Calculated properties

Calculations on triclinic MgMnO5Si (P-1, triclinic) with r2SCAN+U shifted to the HSE06 gap yield an onset of direct absorption at 1 per μm of 3.33 eV, a calculated onset above band gap of 0.11 eV, an onset of direct absorption at 10 per μm of 3.38 eV, a direct absorption at 589 nm of 0.00 per μm and an efficiency of an ideal solar cell 0.5 μm thick by direct absorption of 1.8 %.

With r2SCAN shifted to the HSE06 gap, we obtain for triclinic MoNd2O14Te4 (P-1, triclinic) (remark: 4f levels left out) an onset of direct absorption at 1 per μm of 4.75 eV, a calculated onset above band gap of 0.33 eV, an onset of direct absorption at 10 per μm of 5.03 eV, a direct absorption at 589 nm of 0.00 per μm and an efficiency of an ideal solar cell 0.5 μm thick by direct absorption of 0.0 %.

Calculations on Li3Sr2NbN4 (Pnnm) with r2SCAN shifted to the HSE06 gap yield an onset of direct absorption at 1 per μm of 3.22 eV, a calculated onset above band gap of 0.08 eV, an onset of direct absorption at 10 per μm of 3.81 eV, a direct absorption at 589 nm of 0.00 per μm and an efficiency of an ideal solar cell 0.5 μm thick by direct absorption of 2.6 %.

Calculations on monoclinic C7H15F6N2O2P (P2_1, monoclinic) with r2SCAN+rVV10 shifted to the HSE06 gap yield an onset of direct absorption at 1 per μm of 6.43 eV, a calculated onset above band gap of 0.01 eV, an onset of direct absorption at 10 per μm of 6.50 eV, a direct absorption at 589 nm of 0.00 per μm and an efficiency of an ideal solar cell 0.5 μm thick by direct absorption of 0.0 %.

With r2SCAN shifted to the HSE06 gap, we obtain for LiCuGa2S4 (I-4) an onset of direct absorption at 1 per μm of 3.03 eV, a calculated onset above band gap of 0.08 eV, an onset of direct absorption at 10 per μm of 3.74 eV, a direct absorption at 589 nm of 0.00 per μm and an efficiency of an ideal solar cell 0.5 μm thick by direct absorption of 4.3 %.

Calculations on trigonal Cl9Cs3HgMg2 (P-3m1, trigonal) with r2SCAN+rVV10 shifted to the HSE06 gap yield an onset of direct absorption at 1 per μm of 3.73 eV, a calculated onset above band gap of 0.35 eV, an onset of direct absorption at 10 per μm of 4.93 eV, a direct absorption at 589 nm of 0.00 per μm and an efficiency of an ideal solar cell 0.5 μm thick by direct absorption of 0.5 %.

Calculations on monoclinic C13H15N3S (Cc, monoclinic) with r2SCAN+rVV10 shifted to the HSE06 gap yield an onset of direct absorption at 1 per μm of 3.62 eV, a calculated onset above band gap of 0.04 eV, an onset of direct absorption at 10 per μm of 3.67 eV, a direct absorption at 589 nm of 0.00 per μm and an efficiency of an ideal solar cell 0.5 μm thick by direct absorption of 0.8 %.

With r2SCAN+rVV10 shifted to the HSE06 gap, we obtain for Tl2NbO3F (I4mm) an onset of direct absorption at 1 per μm of 3.75 eV, a calculated onset above band gap of 0.95 eV, an onset of direct absorption at 10 per μm of 4.02 eV, a direct absorption at 589 nm of 0.00 per μm and an efficiency of an ideal solar cell 0.5 μm thick by direct absorption of 0.4 %.

Calculations on monoclinic HO4RbS (P2_1/c, monoclinic) with r2SCAN shifted to the HSE06 gap yield an onset of direct absorption at 1 per μm of 8.70 eV, a calculated onset above band gap of 1.29 eV, an onset of direct absorption at 10 per μm of 9.55 eV, a direct absorption at 589 nm of 0.00 per μm and an efficiency of an ideal solar cell 0.5 μm thick by direct absorption of 0.0 %.

Calculations on tetragonal Br5HfIRb2 (I4mm, tetragonal) with r2SCAN+rVV10 shifted to the HSE06 gap yield an onset of direct absorption at 1 per μm of 3.71 eV, a calculated onset above band gap of 0.02 eV, an onset of direct absorption at 10 per μm of 4.07 eV, a direct absorption at 589 nm of 0.00 per μm and an efficiency of an ideal solar cell 0.5 μm thick by direct absorption of 0.5 %.

Calculations on Rb2AsOF5 (I4mm) with r2SCAN shifted to the HSE06 gap yield an onset of direct absorption at 1 per μm of 5.58 eV, a calculated onset above band gap of 0.08 eV, an onset of direct absorption at 10 per μm of 8.20 eV, a direct absorption at 589 nm of 0.00 per μm and an efficiency of an ideal solar cell 0.5 μm thick by direct absorption of 0.0 %.

With r2SCAN shifted to the HSE06 gap, we obtain for Sr2Cu(SeO3)3 (P-1) an onset of direct absorption at 1 per μm of 3.76 eV, a calculated onset above band gap of 0.01 eV, an onset of direct absorption at 10 per μm of 4.39 eV, a direct absorption at 589 nm of 0.00 per μm and an efficiency of an ideal solar cell 0.5 μm thick by direct absorption of 0.3 %.

Calculations on triclinic C4H10N4Na2O7 (P-1, triclinic) with r2SCAN+rVV10 shifted to the HSE06 gap yield an onset of direct absorption at 1 per μm of 4.35 eV, a calculated onset above band gap of 0.01 eV, an onset of direct absorption at 10 per μm of 4.38 eV, a direct absorption at 589 nm of 0.00 per μm and an efficiency of an ideal solar cell 0.5 μm thick by direct absorption of 0.0 %.

Calculations on monoclinic Cs3F7Pu (Cm, monoclinic) with r2SCAN shifted to the HSE06 gap yield an onset of direct absorption at 1 per μm of 6.15 eV, a calculated onset above band gap of 2.06 eV, an onset of direct absorption at 10 per μm of 7.05 eV, a direct absorption at 589 nm of 0.00 per μm and an efficiency of an ideal solar cell 0.5 μm thick by direct absorption of 0.0 %.

With r2SCAN+rVV10 shifted to the HSE06 gap, we obtain for monoclinic ordered CaBr1.5Cl0.5 (C2/m, monoclinic) an onset of direct absorption at 1 per μm of 6.31 eV, a calculated onset above band gap of 0.43 eV, an onset of direct absorption at 10 per μm of 6.60 eV, a direct absorption at 589 nm of 0.00 per μm and an efficiency of an ideal solar cell 0.5 μm thick by direct absorption of 0.0 %.

Calculations on Cs3Cd2PaO6 (P-3m1) with r2SCAN shifted to the HSE06 gap yield an onset of direct absorption at 1 per μm of 3.52 eV, a calculated onset above band gap of 0.65 eV, an onset of direct absorption at 10 per μm of 3.73 eV, a direct absorption at 589 nm of 0.00 per μm and an efficiency of an ideal solar cell 0.5 μm thick by direct absorption of 1.2 %.